First-principles data

| formula | space group | case | method | result |
|---|---|---|---|---|
| CsPbBi | Imm2 | - | r²SCAN | net magnetization 0.00 μB/atom |
| LaIrGa₂ | Cmcm, orthorhombic | NM calculation | PBE | cell volume per atom 20.6 Å³ per atom |